At the r2SCAN level, ZrTi2Pd3 [P4/mmm] shows a zirconium electric field gradient (Vzz) of -7.44 ×10²¹ V/m², an EFG asymmetry parameter η at the Zr site of 0.00, a magnitude of the Zr quadrupole coupling constant of 31.7 MHz, a highest Zr NQR frequency of 9.50 MHz, a titanium electric field gradient (Vzz) of 0.88 ×10²¹ V/m² and an EFG asymmetry parameter η at the Ti site of 0.00.
According to r2SCAN+rVV10, C10H8CdClN3S [P-1] has a chlorine electric field gradient (Vzz) of -6.05 ×10²¹ V/m², an EFG asymmetry parameter η at the Cl site of 0.70, a magnitude of the Cl quadrupole coupling constant of 12.0 MHz and a highest Cl NQR frequency of 6.45 MHz.
According to r2SCAN, orthorhombic CuScSnS3 [Cmc2_1] has a copper electric field gradient (Vzz) of -1.87 ×10²¹ V/m², an EFG asymmetry parameter η at the Cu site of 0.99, a magnitude of the Cu quadrupole coupling constant of 9.92 MHz, a highest Cu NQR frequency of 5.71 MHz, a scandium electric field gradient (Vzz) of 0.88 ×10²¹ V/m² and an EFG asymmetry parameter η at the Sc site of 0.15.
At the r2SCAN+U level, triclinic SrCa7Mn6Ti2O20 [P1] shows a strontium electric field gradient (Vzz) of -5.69 ×10²¹ V/m², an EFG asymmetry parameter η at the Sr site of 0.63, a magnitude of the Sr quadrupole coupling constant of 42.0 MHz and a highest Sr NQR frequency of 6.77 MHz.
At the r2SCAN level, monoclinic K2TiSi6O15 [P2_1] shows a titanium electric field gradient (Vzz) of 1.37 ×10²¹ V/m², an EFG asymmetry parameter η at the Ti site of 0.10, a magnitude of the Ti quadrupole coupling constant of 8.16 MHz and a highest Ti NQR frequency of 1.75 MHz.
According to r2SCAN+U, orthorhombic KNiVO4·H2O [Pmn2_1] has a potassium electric field gradient (Vzz) of -1.48 ×10²¹ V/m², an EFG asymmetry parameter η at the K site of 0.36, a magnitude of the K quadrupole coupling constant of 2.16 MHz, a highest K NQR frequency of 1.10 MHz, a nickel electric field gradient (Vzz) of -1.39 ×10²¹ V/m² and an EFG asymmetry parameter η at the Ni site of 0.36.
According to r2SCAN+rVV10, rhombohedral Pb7SBr12 [R-3] has a sulfur electric field gradient (Vzz) of 0.37 ×10²¹ V/m², an EFG asymmetry parameter η at the S site of 0.00, a magnitude of the S quadrupole coupling constant of 0.614 MHz and a highest S NQR frequency of 0.307 MHz.
According to r2SCAN+rVV10, trigonal SrTi8S16 [P-3m1] has a strontium electric field gradient (Vzz) of -7.76 ×10²¹ V/m², an EFG asymmetry parameter η at the Sr site of 0.00, a magnitude of the Sr quadrupole coupling constant of 57.2 MHz and a highest Sr NQR frequency of 9.54 MHz.
At the r2SCAN+rVV10 level, tetragonal TlInF2 [P4mm] shows a fluorine electric field gradient (Vzz) of -3.75 ×10²¹ V/m² and an EFG asymmetry parameter η at the F site of 0.97.
According to r2SCAN, tetragonal NbRhPdCu [I-4m2] has a palladium electric field gradient (Vzz) of 3.48 ×10²¹ V/m², an EFG asymmetry parameter η at the Pd site of 0.00, a magnitude of the Pd quadrupole coupling constant of 55.6 MHz, a highest Pd NQR frequency of 16.7 MHz, a copper electric field gradient (Vzz) of -3.60 ×10²¹ V/m² and an EFG asymmetry parameter η at the Cu site of 0.00.
At the r2SCAN level, SrPdTeO6 [P312] shows an oxygen electric field gradient (Vzz) of -12.7 ×10²¹ V/m², an EFG asymmetry parameter η at the O site of 0.64, a magnitude of the O quadrupole coupling constant of 7.89 MHz and a highest O NQR frequency of 2.22 MHz.
At the r2SCAN+rVV10 level, C16H14Br2N2O2 [P21/c] shows an oxygen electric field gradient (Vzz) of -15.4 ×10²¹ V/m², an EFG asymmetry parameter η at the O site of 0.23, a magnitude of the O quadrupole coupling constant of 9.50 MHz, a highest O NQR frequency of 2.82 MHz, a nitrogen electric field gradient (Vzz) of -7.31 ×10²¹ V/m² and an EFG asymmetry parameter η at the N site of 0.35.